Simulation summary

HfTiMo2Si8 (P2)
functional: WC
DOS within ~0.4 eV of EF: 0.351 states/eV per atom